First-principles data

[HSE06] SrGaB2S3O3 (space group P1): volume of the unit cell = 154.0 Å³, number of atoms in the cell = 10